DFT results

Q: What does r2SCAN give for orthorhombic Sc<sub>7</sub>Sb<sub>2</sub>Te<sub>2</sub> (#44)?
A: The largest spin moment within a sphere is 0.43 μB.

Q: What does r2SCAN give for orthorhombic intermetallic Zr<sub>6</sub>Fe<sub>2</sub>Zn (#71)?
A: The largest spin moment within a sphere is 1.54 μB.

Task: estimate the r2SCAN result for La2CoSn4 (Amm2).
Answer: largest spin moment within a sphere 1.32 μB

Q: What does r²SCAN+U give for monoclinic iron neptunium oxide (FeNpO<sub>4</sub>) (#14)?
A: The largest spin moment within a sphere is 3.46 μB, the mean spin splitting in the top 1 eV of filled states is 0.029 eV, the mean spin splitting in the bottom 1 eV of empty states is 0.025 eV and the best other order less best altermagnet is 8.9 meV per magnetic atom.

Q: What does r2SCAN give for monoclinic CrCmOTe<sub>2</sub> (#12)?
A: The largest spin moment within a sphere is 6.39 μB.

Q: What does r2SCAN give for tetragonal scandium cobalt rhodium carbide (ScCoRh<sub>2</sub>C) (#123)?
A: The largest spin moment within a sphere is 0.88 μB.

Q: What does r2SCAN give for CrTiVSe4 (Cm)?
A: The largest spin moment within a sphere is 2.83 μB.

Q: What does r²SCAN+rVV10 give for orthorhombic yttrium copper manganese telluride (YCuMnTe<sub>3</sub>) (#63)?
A: The largest spin moment within a sphere is 4.27 μB.